Compound, Symmetry, System, Functional, Remark, Result, experimental value
Pd3Li4O8, "P4_332, No. 212", NM calculation, r2SCAN, -, theoretical direct band gap 1.32 eV, -
PbZrO3 (lead zirconium oxide), "Ima2, No. 46", -, HSE06, -, theoretical direct band gap 3.88 eV, -
Al2Br3Cl3, "P31m, No. 157", -, HSE06, -, theoretical direct band gap 5.15 eV, -
Mg4BaSiAs2, "P6_3/mmc, No. 194", -, HSE06, -, theoretical direct band gap 1.56 eV, -
beta-hafnium nitride iodide, -, -, HSE06+D3, -, theoretical direct band gap 3.04 eV; ρ 8.96 g/cc; decomposition energy ΔE_d (compound minus competing phases) -102 meV atom⁻¹, -
SnKGeH, "R3m, No. 160", -, r2SCAN, -, theoretical direct band gap 0.78 eV, -
NbSnCuS5, "P2_1/m, No. 11", -, HSE06, -, theoretical direct band gap 0.91 eV, -
Ni4Mg3O8, "R-3m, No. 166", -, r²SCAN+U, -, theoretical direct band gap 1.57 eV, -
ScOCl, Pmmn, -, r²SCAN+rVV10, -, theoretical direct band gap 4.78 eV, -
Mn2KAsS, "I4mm, No. 107", -, HSE06, -, theoretical direct band gap 1.89 eV, -
Ag3AuO2, R-3m, -, r²SCAN+rVV10, -, theoretical direct band gap 1.41 eV, -
Rb2PtO, P4/mmm, -, HSE06, -, theoretical direct band gap 1.28 eV; ρ 4.94 g/cc, -
KBa2InS4, Ama2, -, HSE06, -, theoretical direct band gap 3.58 eV, -
EuZnCl4, I41/a, -, r²SCAN+rVV10, -, theoretical direct band gap 1.24 eV, -
SmTaO4, I41/amd, -, PBE, 4f levels left out, theoretical direct band gap 4.50 eV, SmTaO4 (C2/c): optical gap 3.68 eV (diffuse reflectance)
MgF2·5H2O, "Pbcn, No. 60", -, r²SCAN+D3, -, theoretical direct band gap 6.31 eV, -
AgBa2O2Br, "R-3m, No. 166", -, HSE06, -, theoretical direct band gap 4.00 eV, -
MoSe2 (molybdenum(IV) selenide), "P6_3/mmc, No. 194", -, HSE06+D3, -, theoretical direct band gap 2.01 eV; ρ 7.47 g/cc, "smallest direct gap 1.42 eV (bulk), density 6.9 g/cm³ (2H)"
Pb2ZnCdK4, "C2/m, No. 12", -, HSE06, -, theoretical direct band gap 0.60 eV, -
Sr2ThSn2As4, P-3m1, -, r²SCAN+rVV10, -, theoretical direct band gap 0.45 eV, -
SnTe, R3m, -, r²SCAN+rVV10, -, theoretical direct band gap 0.24 eV, SnTe (Fm-3m): band gap 0.3 eV (0 K)
GaGeO6P, "P1, No. 1", -, HSE06, -, theoretical direct band gap 6.04 eV, -
Sr2MnCrO6, Cmc21, -, r²SCAN+U, -, theoretical direct band gap 0.54 eV, -
Li3NaI4, "Pca2_1, No. 29", -, r²SCAN+rVV10, -, theoretical direct band gap 4.52 eV, -